NpY3Sb4 [Pm-3m]; PBEsol; volume of the conventional unit cell (8 atoms) 228.9 Å³; volume per atom 28.61 Å³
chalcopyrite Ga2SbAs; PBEsol; volume of the conventional unit cell 407.1 Å³; number of formula units Z 4
TaLuN2O [P2_1/c]; PBEsol; volume of the conventional unit cell 243.0 Å³; number of formula units Z 4
Cu2CoLa6Ba3 [P-31c]; r2SCAN; volume of the conventional unit cell (Z = 2) 934.1 Å³
LaKSeTe [R3m]; PET-OMAD-S (machine-learned potential); volume of the conventional unit cell (hexagonal axes, Z = 3) 413.1 Å³
Sc2PSe [P4/mmm]; PBEsol; volume of the conventional unit cell (4 atoms) 75.35 Å³
CuCo2Si4 [R-3m]; r2SCAN; volume of the conventional unit cell (hexagonal axes, Z = 3) 247.4 Å³
LaCo2AsN [Cmcm]; MACE-MPA-0 (machine-learned potential); volume of the conventional unit cell 283.9 Å³; number of atoms in the cell 20; volume per atom 14.20 Å³
SnZrO3 [P2_1/c]; r2SCAN; volume of the conventional unit cell 285.8 Å³; number of atoms in the cell 20
gamma-Ca2SiO4; MACE-MPA-0 (machine-learned potential); volume of the conventional unit cell (Z = 4) 396.5 Å³
TaO2 [P21/c]; PBEsol; volume of the conventional unit cell (12 atoms) 138.6 Å³; volume per atom 11.55 Å³
InAu2Eu [Fm-3m]; PBE; volume of the conventional unit cell (16 atoms) 370.6 Å³
Hg2GeTe3 [Cmc2_1]; vdW-DF-cx; volume of the conventional unit cell (Z = 4) 758.2 Å³
Ti5Te8 [C2/m]; PBEsol; volume of the conventional unit cell (26 atoms) 635.9 Å³
LuKO2 [R-3m]; r2SCAN; volume of the conventional unit cell (hexagonal axes) 182.5 Å³; number of formula units Z 3
MgCdSSe [Pmm2]; PET-MAD-S 1.6 (machine-learned potential); volume of the conventional unit cell 102.6 Å³; number of formula units Z 1
B2 AlNi [Pm-3m]; EAM (force field); volume of the conventional unit cell 26.65 Å³; number of atoms in the cell 2
FeGeO3 [P1]; r2SCAN+U; volume of the conventional unit cell 101.5 Å³; number of atoms in the cell 10
ordered MnAl2.5Ga0.5 [Pnnm]; PBEsol; volume of the conventional unit cell 254.0 Å³; number of atoms in the cell 16
tetragonal SiS2 [I-42d]; WC; volume of the conventional unit cell 258.9 Å³; number of formula units Z 4; volume per atom 21.58 Å³
SnZnO3 [R32]; PBE; volume of the conventional unit cell (hexagonal axes) 357.0 Å³; number of atoms in the cell 30
VKHFCl2 [Pmmm]; PBEsol; volume of the conventional unit cell (Z = 1) 112.7 Å³
MnIrZn2 [I4/mmm]; r2SCAN; volume of the conventional unit cell (Z = 2) 110.4 Å³
AlCd2AgS4 [I-42m]; PET-OMat-S+D3(BJ) (machine-learned potential); volume of the conventional unit cell (16 atoms) 366.9 Å³
Sn4AgAu3 [P2/m]; PBE; volume of the conventional unit cell 190.8 Å³; number of formula units Z 1; volume per atom 23.86 Å³
NiWSi2 [Cm]; PBEsol; volume of the conventional unit cell 102.0 Å³; number of atoms in the cell 8; volume per atom 12.75 Å³
Lu2Si2O7 [P41212]; r2SCAN; volume of the conventional unit cell 513.9 Å³; number of formula units Z 4; volume per atom 11.68 Å³
Zr3Ti2Ag [P4/mmm]; HSE06; volume of the conventional unit cell 121.7 Å³; number of atoms in the cell 6
Mg3TeS2 [P4_2/mnm]; r2SCAN; volume of the conventional unit cell (24 atoms) 649.2 Å³
Sn2ZnNiPt2La3 [Amm2]; PBEsol; volume of the conventional unit cell (Z = 2) 393.1 Å³; volume per atom 21.84 Å³
Ni4Co2FeMn [Pmm2]; PBEsol; volume of the conventional unit cell (8 atoms) 85.35 Å³; volume per atom 10.67 Å³
Al2VBiO6 [R3]; PET-OMat-S (machine-learned potential); volume of the conventional unit cell (hexagonal axes, 30 atoms) 318.8 Å³; volume per atom 10.63 Å³